DFT results

| crystal | space group | theory | remark | result | experimental value |
|---|---|---|---|---|---|
| ZrSiC2 | P3m1 | PBE0 | - | calculated energy band gap 2.16 eV | - |
| CrFe3O6 | R32 | r2SCAN+U | - | density ρ 5.20 g/cm^3; energy relative to competing phases 21 meV/atom | - |
| Al3PSe3 | Pc | HSE06 | - | calculated energy band gap 2.22 eV | - |
| Lu2O2F4 | P-1 | r2SCAN | without LO-TO splitting | highest phonon wavenumber at q = 0 (without LO–TO splitting) 863 cm⁻¹ | - |
| Hf4CN3 | R-3m | PBEsol | - | net spin moment 0.00 μB/atom | - |
| ordered YHg0.5Zn1.5 | P6/mmm | r2SCAN+rVV10 | - | density ρ 7.71 g/cm^3; energy relative to competing phases 8 meV/atom; cohesive energy 2.89 eV/atom; N(E_F) 0.51 per eV per atom | - |
| tin monoxide | Pmn2_1 | r2SCAN+rVV10 | - | density ρ 5.88 g/cm^3; energy relative to competing phases 130 meV/atom; cohesive energy 4.49 eV/atom | SnO (tetragonal, P4/nmm): density = 6.446 g/cm³, cohesive energy = 4.3188 eV per atom (0 K) |
| La2Ca3Ge3 | P6_3/mcm | PBE | - | formation energy -0.68 eV/atom | - |